Simulation summary

With DFT (r2SCAN), we obtain for ordered Hf₀.₅Zr₀.₅Pd₃ [P6₃/mmc] an absorptive part of the interband relative permittivity at 3 eV of 24 and an absorptive part of the interband relative permittivity at 5 eV of 9.8.
Calculations on In₁₉Mg [P4/mmm] with DFT (r2SCAN) yield an absorptive part of the interband relative permittivity at 3 eV of 4.0 and an absorptive part of the interband relative permittivity at 5 eV of 0.86.
With DFT (r2SCAN), we obtain for MoNb₂Ta [P4/mmm] an absorptive part of the interband relative permittivity at 0.5 eV of 41, an absorptive part of the interband relative permittivity at 0.75 eV of 27, an absorptive part of the interband relative permittivity at 1 eV of 28, an absorptive part of the interband relative permittivity at 1.25 eV of 19, an absorptive part of the interband relative permittivity at 1.5 eV of 19 and an absorptive part of the interband relative permittivity at 2 eV of 22.
Calculations on Sn₂In₃IrLa₃ [P6̄2m] with DFT (r2SCAN) yield an absorptive part of the interband relative permittivity at 0.5 eV of 9.5, an absorptive part of the interband relative permittivity at 0.75 eV of 8.4, an absorptive part of the interband relative permittivity at 1 eV of 17, an absorptive part of the interband relative permittivity at 1.25 eV of 27, an absorptive part of the interband relative permittivity at 1.5 eV of 33 and an absorptive part of the interband relative permittivity at 2 eV of 20.
Calculations on RhSrO₂ [Cmcm] with DFT (r2SCAN) yield an absorptive part of the interband relative permittivity at 0.5 eV of 0.72, an absorptive part of the interband relative permittivity at 0.75 eV of 1.1, an absorptive part of the interband relative permittivity at 1 eV of 1.4, an absorptive part of the interband relative permittivity at 1.25 eV of 1.7, an absorptive part of the interband relative permittivity at 1.5 eV of 1.8 and an absorptive part of the interband relative permittivity at 2 eV of 0.86.
With DFT (r2SCAN), we obtain for Ga₂NiTa₆ [P6̄2m] an absorptive part of the interband relative permittivity at 3 eV of 18 and an absorptive part of the interband relative permittivity at 5 eV of 12.
Calculations on Mg3Pd12Ag [P4/mmm] with DFT (r2SCAN) yield an absorptive part of the interband relative permittivity at 3 eV of 9.7 and an absorptive part of the interband relative permittivity at 5 eV of 4.6.
With r2SCAN+rVV10, we obtain for Tl2AgCuSe4 [I-4] an absorptive part of the interband relative permittivity at 3 eV of 4.3 and an absorptive part of the interband relative permittivity at 5 eV of 6.3.
Calculations on Al₃ScY₂ [P4/mmm] with DFT (r2SCAN) yield an absorptive part of the interband relative permittivity at 0.5 eV of 9.5, an absorptive part of the interband relative permittivity at 0.75 eV of 17, an absorptive part of the interband relative permittivity at 1 eV of 27, an absorptive part of the interband relative permittivity at 1.25 eV of 29, an absorptive part of the interband relative permittivity at 1.5 eV of 32 and an absorptive part of the interband relative permittivity at 2 eV of 30.
Calculations on IrCo [Pmmn] with DFT (r2SCAN) yield an absorptive part of the interband relative permittivity at 3 eV of 20 and an absorptive part of the interband relative permittivity at 5 eV of 8.1.
Calculations on ordered Sr₀.₇₅Ca₀.₂₅Sn₃ [P4/mmm] with DFT (r2SCAN) yield an absorptive part of the interband relative permittivity at 0.5 eV of 182, an absorptive part of the interband relative permittivity at 0.75 eV of 122, an absorptive part of the interband relative permittivity at 1 eV of 85, an absorptive part of the interband relative permittivity at 1.25 eV of 48, an absorptive part of the interband relative permittivity at 1.5 eV of 38 and an absorptive part of the interband relative permittivity at 2 eV of 18.
With DFT (r2SCAN), we obtain for ordered Hf₁.₅Ti₀.₅CSe [P3m1] an absorptive part of the interband relative permittivity at 0.5 eV of 42, an absorptive part of the interband relative permittivity at 0.75 eV of 36, an absorptive part of the interband relative permittivity at 1 eV of 34, an absorptive part of the interband relative permittivity at 1.25 eV of 27, an absorptive part of the interband relative permittivity at 1.5 eV of 23 and an absorptive part of the interband relative permittivity at 2 eV of 11.